Computed values

| compound | space group | functional | result |
|---|---|---|---|
| Mg$_2$Th | Fd$\bar{3}$m | r2SCAN | unit cell volume 626.4 Å³; number of formula units Z 8 |
| Si$_4$Ta$_5$ | P2$_1$/c | r2SCAN | unit cell volume (Z = 2) 279.9 Å³; volume per atom 15.55 Å³ |
| P$_4$Rh$_4$S$_3$Se | R3 | PBEsol | cell volume (hexagonal axes, 36 atoms) 547.4 Å³; volume per atom 15.21 Å³ |
| HfSiV | F$\bar{4}$3m | PET-OMat-S (machine-learned potential) | unit cell volume (Z = 4) 228.4 Å³ |
| AsBiMgTe$_4$ | C2/m | r²SCAN+rVV10 | conventional cell volume (28 atoms) 884.2 Å³ |
| C$_2$GeSi$_3$ | I$\bar{4}$m2 | PBEsol | cell volume 157.2 Å³; number of atoms in the cell 12 |
| Ti2GeO6 | C222 | revTPSS | unit cell volume (Z = 2) 343.2 Å³ |
| MgV3O7 | Pnma | r²SCAN+U | cell volume (44 atoms) 526.7 Å³ |